Computed values

When Ti5Pt6Zn (Immm) is calculated with r2SCAN, the elastic constant (C11) is 277 GPa, the elastic constant (C12) is 161 GPa, the elastic constant (C13) is 178 GPa, the elastic constant (C22) is 315 GPa, the elastic constant (C23) is 160 GPa and the elastic constant (C33) is 276 GPa.
When C25H32N2O7 (P1) is calculated with r2SCAN+rVV10, the elastic constant (C45) is -1.1 GPa, the elastic constant (C46) is 0.2 GPa and the elastic constant (C56) is 0.3 GPa.
We ran r2SCAN on InGaF6 (R-3) and found that its elastic constant (C15) is -9.7 GPa.
When GeSi2S6 (C2/c) is calculated with r2SCAN, the elastic constant (C11) is 54.4 GPa, the elastic constant (C12) is 26.0 GPa, the elastic constant (C13) is 16.8 GPa, the elastic constant (C22) is 45.8 GPa, the elastic constant (C23) is 15.1 GPa and the elastic constant (C33) is 45.2 GPa.
We ran r2SCAN on Ca3LaRh8 (R3m) and found that its elastic constant (C11) is 212 GPa, its elastic constant (C12) is 104 GPa, its elastic constant (C13) is 99.1 GPa, its elastic constant (C33) is 217 GPa, its elastic constant (C44) is 44.8 GPa and its elastic constant (C14) is -9.6 GPa.
We ran r2SCAN on thallous dihydrogen phosphate (P21/c) and found that its elastic constant (C11) is 47.5 GPa, its elastic constant (C12) is 22.2 GPa, its elastic constant (C13) is 25.0 GPa, its elastic constant (C22) is 57.1 GPa, its elastic constant (C23) is 8.5 GPa and its elastic constant (C33) is 41.3 GPa.
When SrV2O6 (C2/m) is calculated with r2SCAN, the elastic constant (C44) is 56.5 GPa, the elastic constant (C55) is 38.5 GPa, the elastic constant (C66) is 16.1 GPa, the elastic constant (C15) is -20.0 GPa, the elastic constant (C25) is 0.2 GPa and the elastic constant (C35) is -22.1 GPa.
We ran r2SCAN on LiMg2Tl (Fm-3m) and found that its elastic constant (C11) is 51.3 GPa, its elastic constant (C12) is 33.3 GPa and its elastic constant (C44) is 35.9 GPa.